Calculated properties

Within r²SCAN+rVV10, Cu11CoIn4S16 (P-4) is found to have a unit cell volume (Z = 1) of 605.8 Å³.
Pt8CaBa3 (R3m) was studied in r2SCAN, where its unit cell volume (hexagonal axes, 36 atoms) equals 742.7 Å³.
CaMg3Zn (I4mm) was studied in AM05, where its unit cell volume equals 246.0 Å³ and its number of formula units Z equals 2.
MgZn2Si2O7 (P-421m) was studied in SevenNet-0 (machine-learned potential), where its unit cell volume (Z = 2) equals 294.3 Å³ and its volume per atom equals 12.26 Å³.
Within r2SCAN, La8RuIr2Pt (P2/m) is found to have a unit cell volume of 404.0 Å³ and a number of formula units Z of 1.
Ca4GeSiO8 (F-43m) was studied in HSE06, where its unit cell volume equals 701.7 Å³, its number of atoms in the cell equals 56 and its volume per atom equals 12.53 Å³.
FeMo24W7 (Fm-3m) was studied in r2SCAN, where its unit cell volume (Z = 4) equals 1999 Å³.
Within r2SCAN, MgGeP2 (Pna21) is found to have a unit cell volume of 354.2 Å³ and a number of atoms in the cell of 16.
ReBaF6 (R-3m) was studied in PBEsol, where its unit cell volume (hexagonal axes) equals 353.6 Å³ and its number of formula units Z equals 3.
Within HSE06, bismuthinite (Bi2S3) (Pnma) is found to have a unit cell volume of 526.4 Å³ and a number of formula units Z of 4.
Within r2SCAN, Y3Si6N11 (P4bm) is found to have a unit cell volume of 475.2 Å³, a number of atoms in the cell of 40 and a volume per atom of 11.88 Å³.
In7Ag16B8AsS32 (I-4) was studied in HSE06, where its unit cell volume (Z = 2) equals 2600 Å³.
ZrRb2Br2Cl4 (I4/mmm) was studied in r²SCAN+rVV10, where its unit cell volume (Z = 2) equals 538.7 Å³.
Cs2SiAs2 (Ibam) was studied in PBEsol+D3(BJ), where its unit cell volume equals 653.1 Å³, its number of formula units Z equals 4 and its volume per atom equals 32.66 Å³.
BST50 (BaSrTi2O6) (I4mm) was studied in r²SCAN+rVV10, where its unit cell volume (20 atoms) equals 246.4 Å³ and its volume per atom equals 12.32 Å³.
Within r2SCAN, orthorhombic silver gallium sulfide is found to have a unit cell volume (Z = 4) of 345.5 Å³ and a volume per atom of 21.59 Å³.